Pb2SSe (P2/m) / DFT (PBEsol) / cell volume V 324.3 Å³ / number of formula units Z 3